Simulation summary

LaIrZnAl [R3m] was studied in r²SCAN, where its reflectance trough wavelength equals 520 nm and its minimum reflectance of the dip equals 45 %.